Crystal  Symmetry  Functional  Remark  ΔE vs. P2/c order [meV atom⁻¹]
Sn<sub>3</sub>GeTe<sub>4</sub>  Fmmm  DFT (r2SCAN)  doubtful: the cells may differ in a second way, such as a distortion that only some of them made, so their differences needn't come from the stated change  9.388